r2SCAN predicts that IrCu₂O₄ in P-1 has a density of 8.86 g/cm3, a signed distance to the hull of all other phases (positive above) of 47 meV per atom, an energy of cohesion of 4.55 eV/atom and a D(EF) of 0.23 per eV per atom. r2SCAN gives RhFeLa₂Si₄ in Amm2 a density of 6.03 g/cm3. r2SCAN+rVV10 predicts that monoclinic PdSe₂ has a density of 7.17 g/cm3, a signed distance to the hull of all other phases (positive above) of -47 meV per atom, an energy of cohesion of 3.61 eV/atom and a D(EF) of 0.04 per eV per atom. As measured, PdSe2 (distorted pyrite-type orthorhombic, Pbca) has a density of 6.77 g/cm³. r2SCAN+rVV10 predicts that non-crystalline GeSbSe (atomic ratio Ge:Sb:Se = 37:33:30) (remark: a learned potential made the glass) has a density of 5.308 g/cm3, a tensile modulus of 33.154 GPa, a mean coordination number ⟨r⟩ of 3.177, a mean bond length ⟨d⟩ of 2.612 Å and an energy of formation from the elements of 0.000 eV/atom. r2SCAN predicts that AlB₂P₂Sb in P3m1 has a density of 3.824 g/cm3, an average nearest-neighbor distance of 2.130 Å, a lattice parameter along the a axis of 3.604 Å, a c-axis length of 8.971 Å and an average of the 4 shortest interatomic distances from the Al site of 2.307 Å. r2SCAN+rVV10 predicts that non-crystalline Zr₂₇.₇Hf₃Ti₂.₇O₆₆.₇ (remark: a learned potential made the glass) has a density of 5.633 g/cm3, a tensile modulus of 121.979 GPa, a mean coordination of the cations of 6.385, a mean bond length ⟨d⟩ of 2.114 Å and an energy of formation from the elements of -3.623 eV/atom. r2SCAN predicts that AlSb in F-43m has a density of 4.191 g/cm3, an average nearest-neighbor distance of 2.675 Å, a lattice parameter along the a axis of 6.177 Å and a mean nearest-neighbour (NN) distance of aluminum for a coordination number of 4 of 2.675 Å. Measurements on it find a density of 4.26 g/cm³ (cubic, 298 K) and a = 6.136 Å (zincblende, 298 K). r2SCAN predicts that BeAlSiAs3 in C2 has a density of 3.94 g/cm3, a signed distance to the hull of all other phases (positive above) of 32 meV per atom and an energy of cohesion of 3.82 eV/atom.